DFT results

Crystal & Space group & Functional & Calculated energy gap [eV] \\
\hline
TiNb2O6 & P42/mnm & HSE06 with spin-orbit coupling & 0.69 \\
IrRh$_3$Sr$_2$ & R$\bar{3}$m, no. 166 & HSE06 & 0.00 \\
Mn$_2$Ca$_3$O$_8$ & R$\bar{3}$m, no. 166 & HSE06 & 3.51 \\
Ti3Ni2Al & Pmc21 & r²SCAN & 0.00 \\